First-principles data

[PW91] rock-salt zinc monoxide (Fm-3m), V_O⁰, 32-atom cell: calculated widest DOS gap near the Fermi level EF = 1.290 eV, calculated HOMO-LUMO gap = 1.290 eV [measured: undoped ZnO (phase not stated): band gap 3.37 eV (intrinsic ZnO)]